Crystal	Space group	System	Functional	Remark	Result
TiS₃(001) [P2₁/m]/GeO₂(110) [P4₂/mnm] heterojunction	-	-	r²SCAN+rVV10 with HSE06 band edges	-	valence band offset ΔE_v (positive if lower in GeO₂) 3.20 eV; conduction band offset ΔE_c (positive if lower in GeO₂) 0.536 eV
Ba₂Pd₆InSn	C2/m	-	r2SCAN	-	N_5d(E_F) of Ba in states/(eV·Ba atom) 0.22; N_4d(E_F) of Pd in states/(eV·Pd atom) 0.18; N_5s(E_F) of In in states/(eV·In atom) 0.051; N_5p(E_F) of In in states/(eV·In atom) 0.45; N_5s(E_F) of Sn in states/(eV·Sn atom) 0.041; N_5p(E_F) of Sn in states/(eV·Sn atom) 0.64
Th₃In₅	Cmcm	-	r2SCAN	-	L* value 81; CIELAB red-green coordinate a* -2; CIELAB b* 1; CIELAB chroma C* 2
non-crystalline 42.9Nb₂O₅–27.1TiO₂–18.6HfO₂–11.4ZrO₂ (mol%)	-	-	r²SCAN+rVV10	a learned potential made the glass; this method failed its lab check; its conductivities tend to be low	thermal conductivity (Allen-Feldman, 100 K) 0.410 W/mK; thermal conductivity (Allen-Feldman, 150 K) 0.575 W/mK; thermal conductivity (Allen-Feldman, 200 K) 0.695 W/mK; thermal conductivity (Allen-Feldman, 250 K) 0.782 W/mK; thermal conductivity (Allen-Feldman, 400 K) 0.930 W/mK; thermal conductivity (Allen-Feldman, 500 K) 0.978 W/mK
CsCu₄S₃	P4/mmm	-	r2SCAN	-	unscreened intraband plasma energy 2.01 eV; minimum unscreened ħω_p over polarizations 0.56 eV; lowest plasmon energy 14.15 eV; fraction of incident sunlight absorbed by an opaque specimen 77 %; visible light transmittance of a 10 nm film 73 %; hyperbolic bandwidth 0.34 eV
Ag₂AsF₈	C2/m	in the unit cell of Ag₂SbF₈	LDA	-	DOS within ~0.4 eV of E_F 0.274 states/eV per atom
NbGaF₆	P312	-	WC	doubtful	average electron effective mass 5.00 mₑ
γ-Y₂Si₂O₇	-	-	r2SCAN	-	hole effective mass at 33° from the a axis 2.4 mₑ; m_h at 33° to the (001) plane normal 3.3 mₑ; effective mass of holes in the b direction 4.4 mₑ
Ra₃Bi₂MgO₉	P-3m1	-	r2SCAN	-	real dielectric function ε_1(633 nm) 4.5; absorptive part ε_2 of the complex permittivity for 633 nm light 1.7
Ba₂W₃O₁₀	C2/m	-	r²SCAN+rVV10	-	shear modulus of elasticity 71 GPa; Young's modulus 182 GPa
Sc₂TiAgN	P4/mmm	-	r2SCAN	-	nearest-neighbour Ti–N distance 2.06 angstrom; nearest-neighbour Sc–N distance 2.22 angstrom; nearest-neighbour Sc–Ag distance 3.03 angstrom
Au₂ZnSn	Pmmn	Mössbauer hyperfine parameters of 119Sn	r2SCAN	-	Sn isomer shift relative to CaSnO₃ or SnO₂ 2.37 mm/s; tin quadrupole splitting Δ -0.68 mm/s; electric field gradient V_zz at Sn 8.17 ×10²¹ V/m²; tin electric field gradient (EFG) asymmetry parameter 0.15